With r²SCAN, we obtain for CdGeO3 (space group C2/c) an electron effective mass along a direction 18° from the reciprocal axis c* of 0.26 m0, a conduction-band effective mass at 18° from the a axis of 0.30 m0 and a m_e*[010] of 0.31 m0.
Calculations on InMg3Ni2Rh2 (space group Fmmm) with HSE yield a lowest optical-branch frequency at the BZ center (negative for an imaginary mode) of 85.23 1/cm.
With r²SCAN, we obtain for TiGeO4 (space group I-4m2) an energy above the hull (EAH) of 57 meV atom⁻¹, a cohesive energy of 5.84 eV per atom and a theoretical density of 4.65 g/cm³.
With r2SCAN+rVV10, we obtain for C20H12MnN2O4 (space group C2/c) an upper limit of the phonon spectrum of 3202 1/cm, a DOS-weighted average phonon frequency ω_av of 1052 1/cm, a Debye temperature from the mean phonon frequency of 2018 K, a largest gap in the phonon spectrum of 1514 1/cm, an energy of zero-point lattice vibrations of 195.6 meV atom⁻¹ and a specific heat c_v at 298 K of 0.932 J g⁻¹ K⁻¹.
With r²SCAN, we obtain for NaYMgWO6 (space group P21) (at 600 K) a cubic anharmonicity of the forces at classical thermal amplitudes as a percentage of the harmonic term of 21, a 100 × τ_4ph⁻¹/τ_total⁻¹ for heat-carrying modes of 9 and a 100 × κ_C/(κ_P + κ_C) of 28.
With vdW-DF, we obtain for Pt5Mn (space group Cmmm) a net spin moment of 0.8 μ_B/atom.
With r2SCAN+rVV10, we obtain for Ge2S3 (space group R-3) (uniaxial [0001] strain of +1%) a strain energy of 0.085 meV atom⁻¹ and a uniaxial tensile stress (negative in compression) of 0.108 GPa.
With r²SCAN, we obtain for Zn5Ba2Ge (space group Cmcm) a ΔH_f of -0.3 eV per atom.
With r2SCAN shifted to the HSE06 gap, we obtain for Al2Sr2O5 (space group Ima2) a direct absorption onset at α = 1 μm⁻¹ of 5.12 eV, a calculated onset energy in excess of the band gap E_g of 0.55 eV, a direct absorption onset at α = 10 μm⁻¹ of 6.24 eV, a linear absorption coefficient (direct transitions, 589 nm) of 0.00 per μm and an ideal solar cell efficiency for a 0.5 μm thick absorber with direct absorption only of 0.0 %.
Calculations on NbSeO4 (space group P1) with r2SCAN+rVV10 yield a volume of 15 Å^3/atom.
With r2SCAN+rVV10, we obtain for RbLuGeSe3 (space group P21/m) a volume of 30 Å^3/atom.
Calculations on Al12V3Ta (space group P42/mnm) with r²SCAN yield a volume of 15 Å^3/atom.
With r²SCAN, we obtain for TmMnGe (space group P-62m) an optical reflectivity R at 450 nm of 43 %, an optical reflectivity R at 550 nm of 49 %, an optical reflectivity R at 633 nm of 47 % and an optical reflectivity R at 650 nm of 47 %.
Calculations on a (11-20)-oriented Zr2Se3 surface (space group R-3) with r²SCAN yield a surface energy of 0.7 J m⁻².
Calculations on MgCd4Te5 (space group I-4m2) with TASK yield a harmonic mean of the directional hole effective masses of 0.335 m0.
With r2SCAN+rVV10, we obtain for MgCa5Se6 (space group C2/m) an average vibrational frequency of the calcium atoms of 182 1/cm, an average vibrational frequency of the magnesium atoms of 167 1/cm and an average vibrational frequency of the selenium atoms of 131 1/cm.